DFT results

At the r²SCAN level, NbFe3 (P63/mmc) shows a hull distance of 88 meV atom⁻¹, an E_coh of 5.04 eV atom⁻¹, a N(E_F) of 0.98 per eV per atom, an unrenormalized Sommerfeld coefficient γ_0 of 9.28 mJ/(mol K²) and a calculated density of 8.12 g/cm3.